Calculated properties

BaPt2Au3 [Cmmm] was studied in PET-OMat-S (machine-learned potential), where its volume of the conventional unit cell equals 258.3 Å³ and its number of atoms in the cell equals 12. Within PBE, O6PbSrTi2 [P4/mmm] is found to have a volume of the conventional unit cell (Z = 1) of 123.8 Å³. RbPO3 (rubidium polyphosphate) [Cc] was studied in HSE06, where its volume of the conventional unit cell equals 367.8 Å³ and its number of atoms in the cell equals 20. Within HSE06, Al3Ga2P3Se3 [Pmm2] is found to have a volume of the conventional unit cell of 247.9 Å³ and a number of atoms in the cell of 11. AsGeMo [C2/m] was studied in r²SCAN, where its volume of the conventional unit cell equals 202.7 Å³ and its number of atoms in the cell equals 12. AgAu3Cd4Sb4 [P-43m] was studied in PET-OMAD-S (machine-learned potential), where its volume of the conventional unit cell equals 281.5 Å³, its number of atoms in the cell equals 12 and its volume per atom equals 23.46 Å³. Within PBEsol, CdMg2Te6W [Pmmn] is found to have a volume of the conventional unit cell of 631.2 Å³ and a number of atoms in the cell of 20. Within r2SCAN+U, AgMnF6 [P-1] is found to have a volume of the conventional unit cell of 101.5 Å³, a number of formula units Z of 1 and a volume per atom of 12.69 Å³. Cu2Pd3 [C2/m] was studied in PBEsol, where its volume of the conventional unit cell (Z = 2) equals 134.1 Å³ and its volume per atom equals 13.41 Å³. CaPtSi [Pnma] was studied in r2SCAN+rVV10, where its volume of the conventional unit cell equals 221.2 Å³, its number of formula units Z equals 4 and its volume per atom equals 18.43 Å³. BIn3N2P2 [P3m1] was studied in TM, where its volume of the conventional unit cell equals 134.8 Å³, its number of atoms in the cell equals 8 and its volume per atom equals 16.84 Å³. NSeTa [P2_1/c] was studied in PET-OMat-S (machine-learned potential), where its volume of the conventional unit cell (Z = 4) equals 177.3 Å³.